Simulation summary

A cobalt dopant on a nickel site (Co_{Ni}) in Hf3NiSi3 (space group C2/m, no. 12) (on 1 of 6 sublattice sites) was studied in GGA-PBEsol, where its ΔE_sub equals 0.16 eV.
A silicon dopant on a gallium site (Si_{Ga}) (4-fold site) in Y2AgCu4Ga3 (space group C222, no. 21) (on 1 of 9 sublattice sites) was studied in DFT-LDA (remark: doubtful: it includes the strain energy of another functional's geometry), where its ΔE_sub equals -0.03 eV.
A cobalt dopant on a tin site (Co_{Sn}) in hexagonal PtSn (on 1 of 16 sublattice sites) was studied in GGA-PBEsol, where its ΔE_sub equals 2.55 eV.
Within SevenNet-l3i5 (machine-learned potential), Fe substituting for In (site 1 of 8) in In2PAs (space group Cm) (1 in 16) is found to have a ΔE_sub of 1.14 eV.
Se substituting for S (4-fold site) in RuCo8S8 (space group I4/mmm) (1 in 16) was studied in r2SCAN meta-GGA, where its ΔE_sub equals 0.72 eV.
Within r2SCAN+rVV10, a lutetium dopant on a zirconium site (Lu_{Zr}) in MgZrNb2O8 (space group P2, no. 3) (on 1 of 4 sublattice sites) (remark: doubtful: it includes the strain energy of another functional's geometry) is found to have a ΔE_sub of 2.48 eV.
An indium dopant on an antimony site (In_{Sb}) in Y4Sb3 (space group I-43d, no. 220) (on 1 of 12 sublattice sites) was studied in r2SCAN meta-GGA, where its ΔE_sub equals 1.41 eV.
Within HSE06 hybrid DFT, a phosphorus dopant on a germanium site (P_{Ge}) in GeSi12C (space group R3m, no. 160) (on 1 of 4 sublattice sites) (remark: doubtful: it includes the strain energy of another functional's geometry) is found to have a ΔE_sub of 0.09 eV.
A selenium dopant on a tellurium site (Se_{Te}) (site 3 of 7) in Cd5Hg2Te7 (space group Cm, no. 8) (on 1 of 21 sublattice sites) was studied in PET-OMAD-S (machine-learned potential), where its ΔE_sub equals -0.23 eV.
A selenium dopant on a tellurium site (Se_{Te}) in Ca4BiTe2Br (space group I4/mmm, no. 139) (on 1 of 10 sublattice sites) was studied in GGA-PBEsol, where its ΔE_sub equals -0.62 eV.
A zinc dopant on an indium site (Zn_{In}) (site 2 of 2) in Gd3InO6 (space group R-3, no. 148) (on 1 of 4 sublattice sites) was studied in r2SCAN meta-GGA, where its ΔE_sub equals 3.04 eV.
Ta substituting for V in Sr3V2O8 (space group R-3m) (1 in 4) was studied in GGA-PBEsol, where its ΔE_sub equals -0.18 eV.